Calculated properties

r²SCAN+rVV10 gives Sr₂SnS₄ (P2₁/c) an E_hull of 46 meV/atom, a cohesive energy Ec of 4.43 eV atom⁻¹, a calculated density of 3.85 g/cc and a formation enthalpy with spin-orbit coupling of -1.620 eV atom⁻¹. Measurements on Sr2SnS4 (orthorhombic) find a density of 3.76 g/cm³ (X-ray density).
r²SCAN+rVV10 gives Tl₅NpS₅ (P-1) an E_hull of 110 meV/atom, a cohesive energy Ec of 3.65 eV atom⁻¹, a calculated density of 7.62 g/cc and a formation enthalpy with spin-orbit coupling of -0.680 eV atom⁻¹.
DFT (r2SCAN) predicts that MgSi₂B₁₂ (Pnma) has an E_hull of 0.0 meV/atom, a cohesive energy Ec of 5.82 eV atom⁻¹ and a calculated density of 2.48 g/cc.
r²SCAN+rVV10 gives Rb2VSe2S (C2/m) an E_hull of 5 meV/atom, a cohesive energy Ec of 3.82 eV atom⁻¹ and a calculated density of 3.59 g/cc.
r²SCAN+rVV10 predicts that Na4ICl3 (P2/c) has an E_hull of 32 meV/atom, a cohesive energy Ec of 3.19 eV atom⁻¹, a calculated density of 2.76 g/cc and a formation enthalpy with spin-orbit coupling of -1.943 eV atom⁻¹.
r²SCAN+rVV10 predicts that CsAuPuSe₃ (Cmcm) has an E_hull of 0.0 meV/atom, a cohesive energy Ec of 4.03 eV atom⁻¹, a calculated density of 7.60 g/cc and a formation enthalpy with spin-orbit coupling of -1.301 eV atom⁻¹.
DFT (r2SCAN) predicts that Rb₂InRhO₄ (P-3m1) has an E_hull of 8 meV/atom, a cohesive energy Ec of 4.04 eV atom⁻¹ and a calculated density of 6.51 g/cc.
r²SCAN+rVV10 gives Bi₂MgF₁₂ (P-1) an E_hull of 0.0 meV/atom, a cohesive energy Ec of 3.56 eV atom⁻¹, a calculated density of 5.61 g/cc and a formation enthalpy with spin-orbit coupling of -2.326 eV atom⁻¹.
DFT (r2SCAN) gives KLiS2O7 (P-1) an E_hull of 0.0 meV/atom, a cohesive energy Ec of 4.37 eV atom⁻¹ and a calculated density of 2.58 g/cc.
DFT (r2SCAN) gives Rb₂Np₃O₈(TeO₃)₂ (P-1) an E_hull of 0.0 meV/atom, a cohesive energy Ec of 5.22 eV atom⁻¹, a calculated density of 6.02 g/cc and a formation enthalpy with spin-orbit coupling of -2.426 eV atom⁻¹.
r²SCAN+U+rVV10 gives RbCrGe₂Cl₈ (P-3) an E_hull of 37 meV/atom and a calculated density of 3.08 g/cc.
r²SCAN+rVV10 predicts that K₂TeSe₄ (C2/m) has an E_hull of 0.0 meV/atom, a cohesive energy Ec of 2.90 eV atom⁻¹, a calculated density of 4.18 g/cc and a formation enthalpy with spin-orbit coupling of -0.736 eV atom⁻¹.
r²SCAN+U gives Ba₂Ni₃O₈ (C2/m) an E_hull of 184 meV/atom and a calculated density of 5.65 g/cc.
DFT (r2SCAN) gives ScUS₃ (Cmcm) an E_hull of 0.0 meV/atom, a cohesive energy Ec of 5.77 eV atom⁻¹, a calculated density of 5.94 g/cc and a formation enthalpy with spin-orbit coupling of -2.079 eV atom⁻¹.
r²SCAN+rVV10 gives Cs2Cu2NpSe4 (C2/m) an E_hull of 0.0 meV/atom, a cohesive energy Ec of 4.06 eV atom⁻¹ and a calculated density of 6.38 g/cc.
r²SCAN+rVV10 gives SbTeBr (P3m1) an E_hull of 0.0 meV/atom, a cohesive energy Ec of 2.65 eV atom⁻¹, a calculated density of 5.50 g/cc and a formation enthalpy with spin-orbit coupling of -0.383 eV atom⁻¹.
r²SCAN+rVV10 predicts that Mg₂AuAlSe₄ (I-42m) has an E_hull of 74 meV/atom, a cohesive energy Ec of 3.74 eV atom⁻¹, a calculated density of 4.90 g/cc and a formation enthalpy with spin-orbit coupling of -0.985 eV atom⁻¹.
DFT (r2SCAN) predicts that PbCd₂O₄ (Pbam) has an E_hull of 0.0 meV/atom, a cohesive energy Ec of 3.51 eV atom⁻¹, a calculated density of 8.78 g/cc and a formation enthalpy with spin-orbit coupling of -1.138 eV atom⁻¹.
DFT (r2SCAN) predicts that Y₃ONSe₂ (C2/m) has an E_hull of 2 meV/atom, a cohesive energy Ec of 6.16 eV atom⁻¹ and a calculated density of 5.19 g/cc.
r²SCAN+rVV10 gives Na₃LaNp₂Te₆ (C2/m) an E_hull of 0.0 meV/atom, a cohesive energy Ec of 4.15 eV atom⁻¹ and a calculated density of 6.04 g/cc.
r²SCAN+rVV10 gives Ca₃Cu₂O₄Br₂ (I4/mmm) an E_hull of 0.0 meV/atom, a cohesive energy Ec of 4.81 eV atom⁻¹ and a calculated density of 4.54 g/cc.
DFT (r2SCAN) predicts that KAcHfO4 (I4mm) has an E_hull of 6 meV/atom, a cohesive energy Ec of 6.47 eV atom⁻¹, a calculated density of 7.73 g/cc and a formation enthalpy with spin-orbit coupling of -3.312 eV atom⁻¹.
DFT (r2SCAN) predicts that Ca2Ag2IrO6 (C2/m) has an E_hull of 70 meV/atom, a cohesive energy Ec of 4.60 eV atom⁻¹, a calculated density of 5.45 g/cc and a formation enthalpy with spin-orbit coupling of -1.509 eV atom⁻¹.
r²SCAN+rVV10 gives Na3Sr2EuBiP2 (Amm2) an E_hull of 58 meV/atom, a cohesive energy Ec of 3.08 eV atom⁻¹, a calculated density of 4.57 g/cc and a formation enthalpy with spin-orbit coupling of -0.923 eV atom⁻¹.
r²SCAN+rVV10 gives C₁₀H₁₀N₁₂O₂Zn (P2₁/c) an E_hull of 248 meV/atom, a cohesive energy Ec of 4.81 eV atom⁻¹ and a calculated density of 1.93 g/cc.
r²SCAN+rVV10 predicts that RbKAg₂Br₄ (I222) has an E_hull of 48 meV/atom, a cohesive energy Ec of 2.92 eV atom⁻¹ and a calculated density of 4.35 g/cc.
r²SCAN+rVV10 predicts that Na₃SbSe₃ (P2₁3) has an E_hull of 0.0 meV/atom, a cohesive energy Ec of 3.03 eV atom⁻¹, a calculated density of 4.00 g/cc and a formation enthalpy with spin-orbit coupling of -0.985 eV atom⁻¹.
r²SCAN+rVV10 gives C₁₄H₁₄CdCl₂N₂O (P-1) an E_hull of 198 meV/atom, a cohesive energy Ec of 4.81 eV atom⁻¹ and a calculated density of 1.85 g/cc.
DFT (r2SCAN) predicts that K₂HgF₅ (C2/c) has an E_hull of 0.0 meV/atom, a cohesive energy Ec of 3.01 eV atom⁻¹, a calculated density of 4.19 g/cc and a formation enthalpy with spin-orbit coupling of -2.197 eV atom⁻¹.
DFT (r2SCAN) predicts that AcCuPuO₆ (C2) has an E_hull of 58 meV/atom, a cohesive energy Ec of 5.48 eV atom⁻¹, a calculated density of 7.77 g/cc and a formation enthalpy with spin-orbit coupling of -2.473 eV atom⁻¹.
DFT (r2SCAN) gives TiRuAl₂ (F-43m) an E_hull of 67 meV/atom, a cohesive energy Ec of 5.17 eV atom⁻¹ and a calculated density of 5.89 g/cc.
r²SCAN+U gives CuCr₃O₈ (C2/m) an E_hull of 45 meV/atom and a calculated density of 4.03 g/cc.